We ran r²SCAN + spin-orbit coupling on RbNaPoCl6 (No. 149) and found that its energy separation of the spin-split valence bands is 13 meV and its spin-orbit-induced spin splitting in the conduction band is 160 meV.